Calculated properties

Within MACE-MPA-0 (machine-learned potential), monoclinic Pd₅AuC₂ (C2) is found to have a unit cell volume of 221.4 Å³ and a number of formula units Z of 2. Within DFT-r2SCAN, ZrTa2ReOs2 (P-3m1) is found to have a unit cell volume of 98.88 Å³ and a number of atoms in the cell of 6. Within r2SCAN+rVV10, tetragonal Tl₂InGaTe₄ (P4/nbm) is found to have a unit cell volume of 509.1 Å³ and a number of formula units Z of 2. Within HISS, monoclinic Sn₂Y₂Cu₂As₃P (Cm) is found to have a unit cell volume of 455.0 Å³ and a number of atoms in the cell of 20. Within DFT (LDA), NiAs-type MoN (P63/mmc) is found to have a unit cell volume of 38.94 Å³ and a number of atoms in the cell of 4. Within DFT-PBEsol, trigonal Cr₃RuCN₃ (P3m1) is found to have a unit cell volume (8 atoms) of 66.85 Å³. monoclinic In₄B₂As₃Sb₃ (C2) was studied in DFT-PBEsol, where its unit cell volume (Z = 2) equals 591.1 Å³ and its volume per atom equals 24.63 Å³. trigonal Hg₂Zn₂S₃Se (P3m1) was studied in DFT-PBE, where its unit cell volume (16 atoms) equals 389.0 Å³.